- orthorhombic chromium(III) vanadate: r2SCAN+U largest atomic magnetic moment 2.38 μB, magnetization 0.00 T, ferromagnetic stabilization energy relative to the lowest competing magnetic order -8 meV per magnetic atom [measured: ordered moment 2.1 μB (CrVO4 type, for Cr, neutron diffraction)]
- triclinic Tm₂Cu(SO₄)₂(TeO₃)₂ (space group P1̄): r2SCAN+U (remark: 4f moments left out) largest atomic magnetic moment 0.72 μB, magnetization 0.00 T, ferromagnetic stabilization energy relative to the lowest competing magnetic order -2 meV per magnetic atom
- trigonal Bi₅NiPd₁₀Te₇ (space group P3m1): r2SCAN largest atomic magnetic moment 0.65 μB, magnetization 0.00 T, abs(P(E_F)) 0.00 %, ferromagnetic stabilization energy relative to the lowest competing magnetic order -5 meV per magnetic atom
- triclinic NiScSe (space group P1̄): r2SCAN+rVV10 (remark: the magnetic order is undecided) largest atomic magnetic moment 0.51 μB, magnetization 0.05 T, abs(P(E_F)) 32 %, ferromagnetic stabilization energy relative to the lowest competing magnetic order 0.0 meV per magnetic atom
- trigonal AlCr₂TiN₄ (space group P3m1): r2SCAN (remark: the magnetic order is undecided) largest atomic magnetic moment 2.43 μB, magnetization 0.08 T, abs(P(E_F)) 12 %, ferromagnetic stabilization energy relative to the lowest competing magnetic order -162 meV per magnetic atom
- rhombohedral Bi₂NiTiO₆ (space group R3): r2SCAN+U largest atomic magnetic moment 1.70 μB, magnetization 0.00 T, ferromagnetic stabilization energy relative to the lowest competing magnetic order -1 meV per magnetic atom
- orthorhombic CrMnAs₂ (space group Pmn2₁): OFR2 largest atomic magnetic moment 3.12 μB, magnetization 0.19 T, abs(P(E_F)) 61 %, ferromagnetic stabilization energy relative to the lowest competing magnetic order -35 meV per magnetic atom
- trigonal Sc₃N (space group P3̄m1): r2SCAN (remark: the magnetic order is undecided) largest atomic magnetic moment 0.56 μB, magnetization 0.11 T, abs(P(E_F)) 31 %, ferromagnetic stabilization energy relative to the lowest competing magnetic order -3 meV per magnetic atom
- orthorhombic BaGd₂ZnO₅ (space group Pnma): r2SCAN (remark: the magnetic order is undecided) largest atomic magnetic moment 6.87 μB, magnetization 0.00 T, ferromagnetic stabilization energy relative to the lowest competing magnetic order -3 meV per magnetic atom
- orthorhombic ZrCoZn (space group Imma): r2SCAN largest atomic magnetic moment 1.67 μB, magnetization 0.22 T, abs(P(E_F)) 4 %, ferromagnetic stabilization energy relative to the lowest competing magnetic order 45 meV per magnetic atom
- monoclinic Fe₂W₂O₉ (space group C2/c): HSE06 largest atomic magnetic moment 3.81 μB, magnetization 0.00 T, ferromagnetic stabilization energy relative to the lowest competing magnetic order -245 meV per magnetic atom
- tetragonal Ti₅FeOs₂O (space group P4/mmm): r2SCAN (remark: the magnetic order is undecided) largest atomic magnetic moment 1.34 μB, magnetization 0.02 T, abs(P(E_F)) 26 %, ferromagnetic stabilization energy relative to the lowest competing magnetic order -1 meV per magnetic atom